First-principles data

We ran r2SCAN meta-GGA on intermetallic Ta14WRu (Cmmm, no. 65) and found that its E_hull is 16 meV atom⁻¹, its atomization energy per atom is 7.94 eV/atom, its DOS(EF) is 0.93 per eV per atom, its γ_band is 35.0 mJ/(mol K²), its crystal density is 16.67 g/cm³ and its DFT+SOC formation energy is -0.092 eV/atom. We ran r2SCAN meta-GGA on intermetallic Zn2Ga5 (C2/c, no. 15) and found that its E_hull is 95 meV atom⁻¹, its atomization energy per atom is 2.35 eV/atom, its DOS(EF) is 0.31 per eV per atom, its γ_band is 5.11 mJ/(mol K²) and its crystal density is 6.63 g/cm³. We ran r2SCAN+rVV10 on barium palladium antimonide (Ba2Pd5Sb4) (Fmmm, no. 69) and found that its E_hull is 96 meV atom⁻¹, its atomization energy per atom is 4.17 eV/atom, its DOS(EF) is 0.35 per eV per atom, its γ_band is 9.1 mJ/(mol K²), its crystal density is 8.00 g/cm³ and its DFT+SOC formation energy is -0.719 eV/atom. We ran r2SCAN meta-GGA on intermetallic LaY2Pd2 (P4/mbm, no. 127) and found that its E_hull is 82 meV atom⁻¹, its atomization energy per atom is 4.73 eV/atom, its DOS(EF) is 1.14 per eV per atom, its γ_band is 13.45 mJ/(mol K²) and its crystal density is 7.04 g/cm³. We ran r2SCAN meta-GGA on scandium iridium silicide (Sc4Ir7Si6) (Im-3m, no. 229) and found that its E_hull is 0.0 meV atom⁻¹, its atomization energy per atom is 6.66 eV/atom, its DOS(EF) is 0.37 per eV per atom, its γ_band is 15.0 mJ/(mol K²), its crystal density is 10.89 g/cm³ and its DFT+SOC formation energy is -1.114 eV/atom. We ran r2SCAN meta-GGA on Mo6Ni3IrN2 (P21) and found that its E_hull is 1 meV atom⁻¹, its atomization energy per atom is 5.68 eV/atom, its DOS(EF) is 0.62 per eV per atom, its γ_band is 17.6 mJ/(mol K²), its crystal density is 10.93 g/cm³ and its DFT+SOC formation energy is -0.308 eV/atom. We ran r2SCAN meta-GGA on Ba3Rh7B2 (R-3m) and found that its E_hull is 0.0 meV atom⁻¹, its atomization energy per atom is 5.07 eV/atom, its DOS(EF) is 0.52 per eV per atom, its γ_band is 14.8 mJ/(mol K²) and its crystal density is 9.14 g/cm³. When PdTe2Se4 (Cmmm, no. 65) is calculated with r2SCAN+rVV10, the E_hull is 112 meV atom⁻¹, the atomization energy per atom is 2.93 eV/atom, the DOS(EF) is 0.49 per eV per atom, the γ_band is 7.98 mJ/(mol K²), the crystal density is 5.97 g/cm³ and the DFT+SOC formation energy is -0.036 eV/atom.